Calculated properties

Formula  Symmetry  Case  Method  Mean linear thermal expansion coefficient from 300 to 1000 K by molecular dynamics with a universal interatomic potential [ppm/K]
Al₃Cu₂Ni  P3̄m1  temperature: 1000  PET-MAD, by classical dynamics  19.4